DFT results

- Ga3NiSr (Cmcm, #63): r2SCAN ωp 3.98 eV, rms Fermi velocity ⟨v_F²⟩^(1/2) 6.10 ×10⁵ m/s, ρ0 × λ 20.1 ×10⁻¹⁶ Ω m², minimum plasma frequency 3.75 eV, plasma frequency along the direction where it is highest 4.23 eV, figure of merit ρλ along the optimal transport axis 18.5 ×10⁻¹⁶ Ω m²
- PtCu9Au2 (P4/mmm): r2SCAN ωp 6.18 eV, rms Fermi velocity ⟨v_F²⟩^(1/2) 9.40 ×10⁵ m/s, ρ0 × λ 12.8 ×10⁻¹⁶ Ω m², minimum plasma frequency 6.01 eV, plasma frequency along the direction where it is highest 6.26 eV, figure of merit ρλ along the optimal transport axis 12.4 ×10⁻¹⁶ Ω m²
- Zn2Rh3Ge (Cmmm, #65): r2SCAN ωp 4.77 eV, rms Fermi velocity ⟨v_F²⟩^(1/2) 6.98 ×10⁵ m/s, ρ0 × λ 17.6 ×10⁻¹⁶ Ω m², minimum plasma frequency 4.58 eV, plasma frequency along the direction where it is highest 4.90 eV, figure of merit ρλ along the optimal transport axis 16.5 ×10⁻¹⁶ Ω m²
- Zn4La2Ge3Si (P-4m2, #115): r2SCAN ωp 4.59 eV, rms Fermi velocity ⟨v_F²⟩^(1/2) 8.47 ×10⁵ m/s, ρ0 × λ 21.3 ×10⁻¹⁶ Ω m², minimum plasma frequency 1.61 eV, plasma frequency along the direction where it is highest 5.50 eV, figure of merit ρλ along the optimal transport axis 15.0 ×10⁻¹⁶ Ω m²
- AgNiY3 (C2/m, #12): r2SCAN ωp 2.49 eV, rms Fermi velocity ⟨v_F²⟩^(1/2) 2.61 ×10⁵ m/s, ρ0 × λ 22.6 ×10⁻¹⁶ Ω m², minimum plasma frequency 1.94 eV, plasma frequency along the direction where it is highest 3.17 eV, figure of merit ρλ along the optimal transport axis 15.3 ×10⁻¹⁶ Ω m²
- Cu2Au (I4/mmm): r2SCAN ωp 8.32 eV, rms Fermi velocity ⟨v_F²⟩^(1/2) 11.3 ×10⁵ m/s, ρ0 × λ 8.10 ×10⁻¹⁶ Ω m², minimum plasma frequency 8.13 eV, plasma frequency along the direction where it is highest 8.69 eV, figure of merit ρλ along the optimal transport axis 7.57 ×10⁻¹⁶ Ω m²
- Cu2YTe3 (C2/m, #12): r2SCAN+rVV10 ωp 2.35 eV, rms Fermi velocity ⟨v_F²⟩^(1/2) 3.69 ×10⁵ m/s, ρ0 × λ 34.1 ×10⁻¹⁶ Ω m², minimum plasma frequency 1.61 eV, plasma frequency along the direction where it is highest 3.24 eV, figure of merit ρλ along the optimal transport axis 17.7 ×10⁻¹⁶ Ω m²
- TaCoSi (Pnma): r2SCAN ωp 1.48 eV, rms Fermi velocity ⟨v_F²⟩^(1/2) 2.23 ×10⁵ m/s, ρ0 × λ 55.0 ×10⁻¹⁶ Ω m², minimum plasma frequency 1.18 eV, plasma frequency along the direction where it is highest 1.75 eV, figure of merit ρλ along the optimal transport axis 41.2 ×10⁻¹⁶ Ω m²
- Al2PdY3 (P4/mmm, #123): r2SCAN ωp 3.39 eV, rms Fermi velocity ⟨v_F²⟩^(1/2) 5.31 ×10⁵ m/s, ρ0 × λ 23.6 ×10⁻¹⁶ Ω m², minimum plasma frequency 3.04 eV, plasma frequency along the direction where it is highest 3.55 eV, figure of merit ρλ along the optimal transport axis 21.5 ×10⁻¹⁶ Ω m²
- TaCr2S6 (C2/m, #12): r2SCAN+rVV10 ωp 1.61 eV, rms Fermi velocity ⟨v_F²⟩^(1/2) 2.52 ×10⁵ m/s, ρ0 × λ 50.1 ×10⁻¹⁶ Ω m², minimum plasma frequency 0.46 eV, plasma frequency along the direction where it is highest 2.55 eV, figure of merit ρλ along the optimal transport axis 20.7 ×10⁻¹⁶ Ω m²
- Ga6Mn5 (C2/m, #12): r2SCAN ωp 3.08 eV, rms Fermi velocity ⟨v_F²⟩^(1/2) 3.39 ×10⁵ m/s, ρ0 × λ 19.1 ×10⁻¹⁶ Ω m², minimum plasma frequency 2.74 eV, plasma frequency along the direction where it is highest 3.55 eV, figure of merit ρλ along the optimal transport axis 15.5 ×10⁻¹⁶ Ω m²
- ZnCu8Ca3 (R3m, #160): r2SCAN ωp 3.73 eV, rms Fermi velocity ⟨v_F²⟩^(1/2) 4.30 ×10⁵ m/s, ρ0 × λ 17.1 ×10⁻¹⁶ Ω m², minimum plasma frequency 3.25 eV, plasma frequency along the direction where it is highest 4.55 eV, figure of merit ρλ along the optimal transport axis 12.6 ×10⁻¹⁶ Ω m²